First-principles data

Zr2Co2Sn(110) surface (space group Cmmm, orthorhombic), thickness t = 3.7 Å; PBEsol+DMFT; Sommerfeld constant 15.615 mJ/(mol K²)
RhCo3C (space group Pm-3m, cubic), at the lattice parameters of RhCo3N; PBEsol+DMFT; Sommerfeld constant 31.285 mJ/(mol K²)
Sr2Cu2O5 (space group Pbam, orthorhombic), -3% [001] uniaxial strain, lateral dimensions fixed; PBEsol+DMFT; Sommerfeld constant 1.593 mJ/(mol K²)
W2VB4 (space group Immm, orthorhombic); PBEsol+DMFT; Sommerfeld constant 6.433 mJ/(mol K²)